Simulation summary

At the DFT (PBEsol) level, orthorhombic V2MnGa (space group Ama2) shows a density of electronic states g(E) within roughly 0.2 eV on either side of the Fermi level of 0.791 states/eV per atom.
At the DFT (r2SCAN) level, PbMo6O12 (space group R-3) (temperature: 300) shows a r2SCAN-BTE phonon thermal conductivity at 300 K, maximised over all directions of 4.72 W/(m K), a Tr(κL)/3 of the isotopically pure material at 300 K (BTE, r2SCAN functional) of 3.38 W/(m K), a Γ_4ph/Γ_total of heat-carrying phonons at 300 K (r2SCAN, BTE) of 6.6 %, a phonon MFP at 50% of cumulative κL at 300 K from the Boltzmann transport equation with r2SCAN of 19.0 nm, an aa component of the lattice thermal conductivity tensor at 300 K (BTE with r2SCAN force constants) of 2.68 W/(m K) and a BTE-calculated b-direction phonon thermal conductivity κph at 300 K in r2SCAN of 2.68 W/(m K).
At the DFT (r2SCAN) level, Pt6Bi2As (space group C2/m) shows a CIELAB lightness L* of 81, a CIE 1976 a* coordinate of -1, a CIE b* of 1 and a chroma C* of 2.
At the DFT (r2SCAN) level, trigonal Na9O2Br3 (space group P-3m1) shows an electron effective mass for density of states calculations of 0.41 m₀, an effective density of states in the conduction band at 300 K of 6.6e+18 cm⁻³, a ΔE to next CB of 1.48 eV, an effective hole mass of 1.3 m₀, a hole DOS mass mdh of 2.5 m₀ and a Nv at 300 K of 9.8e+19 cm⁻³.
According to DFT (r2SCAN), orthorhombic CaPdP (space group Pmc21) has an optical absorption per unit volume of a small spherical particle in water between 400 and 700 nm of 13 μm²/μm³ and an optical absorption per unit volume of a small spherical particle in water between 700 and 1350 nm of 2.3 μm²/μm³.
At the DFT (r2SCAN) level, trigonal BiB2O4F (space group P32) shows a C15 of -7.0 GPa.
At the r2SCAN+U level, blödite-type Na2Ni(SO4)2·4H2O shows a bulk modulus of 40 GPa.
According to r2SCAN+rVV10, orthorhombic CuCrO4 (space group Imma) has a C11 of 266 GPa, a C12 of 69.9 GPa, a C13 of 51.5 GPa, a C22 of 140 GPa, a C23 of 43.8 GPa and a C33 of 51.0 GPa.
At the DFT (r2SCAN) level, tetragonal ZrTi2S (space group P42/n) shows a bulk modulus of 139 GPa.
At the PET-MAD-S 1.6+D3(BJ) (machine-learned potential) level, rhombohedral ordered Sc0.5In0.5N (space group R3m) ((0001)-plane biaxial strain: -0.5%) shows an atomic volume of 15 Å3/atom.
According to DFT (r2SCAN), orthorhombic SmPtAl (space group Pnma) has a 450 nm reflectance of 50 %, a 550 nm reflectance of 50 %, a 633 nm reflectance of 56 % and a 650 nm reflectance of 57 %.
According to DFT (r2SCAN), rhombohedral KVF6 (space group R-3) has an electron effective mass for density of states calculations of 33 m₀, an effective density of states in the conduction band at 300 K of 4.7e+21 cm⁻³, a ΔE to next CB of 0.00 eV, an effective hole mass of 9.0 m₀, a hole DOS mass mdh of 8.7 m₀ and a Nv at 300 K of 6.5e+20 cm⁻³.
According to r2SCAN+U, Tl2FeCrF6 (space group I4/mmm) has a hull distance of 38 meV per atom, a crystallographic density Dx of 6.93 g/cm3 and a SOC-corrected formation energy of -2.333 eV/atom.
According to r2SCAN+rVV10, hexagonal Nd(0001)/pyrite-type PdSb2(110) has a work of separation per unit area of 3.03 J/m2, a shortest film–substrate distance of 2.96 angstrom and a contact potential difference of -1.33 eV.
According to DFT (r2SCAN), orthorhombic ScSn (space group Cmcm) has a Bader partial charge averaged over Sc sites of 1.44 e and a Bader partial charge averaged over Sn sites of -1.44 e.
According to DFT (r2SCAN), monoclinic La2Bi4O9 (space group C2) has a crystallographic density Dx of 8.25 g/cm3, an energy above the lowest-energy combination of other phases of 58 meV per atom and a cohesive energy (E_coh) of 4.92 eV/atom.
At the DFT (r2SCAN) level, LaY9Si8 (space group P21) shows an atomic volume of 24 Å3/atom.
According to linear response in r2SCAN, tetragonal LiZr3In4 (space group I4/mmm) (spin-orbit: if heavy) has a r2SCAN e-ph coupling parameter λ (incl. SOC correction, if any) of 0.28.
According to DFT (r2SCAN), monoclinic Ba3Ti4Nb4O21 (space group C2/c) has a shortest Ti–O bond length of 1.85 angstrom, a shortest Nb–O bond length of 1.88 angstrom and a shortest Ba–O bond length of 2.74 angstrom.
According to r2SCAN+D4, hexagonal CsLaO2 (space group P63/mmc) has a softest optical mode frequency at q = 0 (negative if unstable) of 34.00 cm^-1, an average electronic part of the relative permittivity of 3.857, a static refractive index n(0) averaged over directions of 1.964 and an optical birefringence (extraordinary minus ordinary) of -0.079.
According to DFT (r2SCAN), the (11-20) surface of Cd4TeS3 (space group R3m) has a surface ionization potential of 5.7 eV.
According to MACE-MPA-0 (machine-learned potential), rhombohedral Fe2Mn2Pd3 (space group R3m) (remark: not the ground state) has an E_form of 0.1 eV/atom.
According to r2SCAN+rVV10, 3R-MoSe2 (space group R3m) (T/K = 300) has a cutoff frequency for 50% of the phonon heat transport of 63 cm^-1 and a cutoff frequency for 90% of the phonon heat transport of 126 cm^-1.
At the r2SCAN+rVV10 with HSE06 band edges level, F_S in cubic ordered Hg0.75Zn0.25S (space group P-43m) shows a donor level (0/+) above Ev of 1.04 eV and a donor level (0/+) below Ec of 0.00 eV.